| compound | space group | theory | remark | result |
|---|---|---|---|---|
| Fe3Si | I4/mmm | DFT-r2SCAN | - | unit cell volume 184.6 Å³; number of formula units Z 4 |
| orthorhombic BaFeF4 | Cmc2_1, orthorhombic | DFT-PBE | - | unit-cell volume (Z = 4) 379.9 Å³ |
| monoclinic SrAl(HAsO4)(AsO4)·2H2O | P2_1, monoclinic | r²SCAN+rVV10 | - | volume of the unit cell 464.4 Å³; number of atoms in the cell 38 |
| rhombohedral Sc4PdPt2Ga | R-3m, rhombohedral | DFT-PBEsol | - | unit cell volume (hexagonal axes) 422.0 Å³; number of formula units Z 3 |
| monoclinic ZrIrZn11 | C2/m, monoclinic | DFT-r2SCAN | - | volume of the unit cell 382.2 Å³; number of formula units Z 2; volume per atom 14.70 Å³ |
| triclinic Sc3CuO6 | P-1, triclinic | LDA+U | - | conventional cell volume 103.6 Å³; number of atoms in the cell 10 |
| orthorhombic Li2HgSiO4 | Pmn2_1, orthorhombic | DFT-r2SCAN | - | cell volume V 178.6 Å³; number of atoms in the cell 16; volume per atom 11.16 Å³ |
| Ag2BeGeS4 | I-4 | DFT-HSE06 | - | unit cell volume 317.6 Å³; number of atoms in the cell 16 |
| orthorhombic ZrSb | Cmcm, orthorhombic | DFT-r2SCAN | - | cell volume 192.5 Å³; number of atoms in the cell 8; volume per atom 24.06 Å³ |
| Y2CuGa8 | P4/mmm | DFT-PBE | - | cell volume (Z = 1) 208.1 Å³; volume per atom 18.92 Å³ |
| rhombohedral Pb3CdS4 | R-3m, rhombohedral | PET-OMat-S (machine-learned potential) | - | unit cell volume (hexagonal axes) 609.5 Å³; number of atoms in the cell 24; volume per atom 25.40 Å³ |
| orthorhombic Ba2FeF6 | Cmce, orthorhombic | PBE+U | - | conventional cell volume 574.9 Å³; number of atoms in the cell 36; volume per atom 15.97 Å³ |
| tetragonal ScGeO | P4/nmm, tetragonal | DFT-r2SCAN | - | unit-cell volume 93.78 Å³; number of atoms in the cell 6 |
| cubic MgInBr3 | Pm-3m, cubic | rev-vdW-DF2 | - | unit cell volume (5 atoms) 147.0 Å³ |
| Y2PdSi | Amm2 | WC | doubtful: the cell isn't fully relaxed | cell volume 174.6 Å³; number of atoms in the cell 8 |
| tetragonal K2CdSnS4 | I-4, tetragonal | mBEEF | - | volume of the conventional unit cell (16 atoms) 475.6 Å³ |